Calculated properties

According to PBE, α-CsCl [Pm-3m] has a cell volume V of 74.40 Å³ and a number of formula units Z of 1.

At the MACE-MPA-0 (machine-learned potential) level, SrVS₃ [P6₃/mmc, no. 194] shows a conventional cell volume (Z = 2) of 209.6 Å³.

At the HSE06+D3 level, LiBiF6 [P-1] shows a cell volume of 613.9 Å³ and a number of formula units Z of 6.

At the LDA level, In3BiSSeTe4 [Cm] shows a unit-cell volume of 556.8 Å³, a number of atoms in the cell of 20 and a volume per atom of 27.84 Å³.

According to PBEsol, tungsten carbide [Fm3̄m, no. 225] has a volume of the conventional unit cell of 82.08 Å³, a number of formula units Z of 4 and a volume per atom of 10.26 Å³.

At the r²SCAN+D3(BJ)-ATM level, CaY₂Cu₂Au [I4mm, no. 107] shows a cell volume V (Z = 4) of 520.9 Å³.

At the PBE level, rock-salt HfN [Fm-3m] shows a volume of the conventional unit cell (Z = 4) of 93.70 Å³ and a volume per atom of 11.71 Å³.

At the r2SCAN level, Y₈PtP₃Se₄ [R3̄m, no. 166] shows a conventional cell volume (hexagonal axes) of 1140 Å³ and a number of atoms in the cell of 48.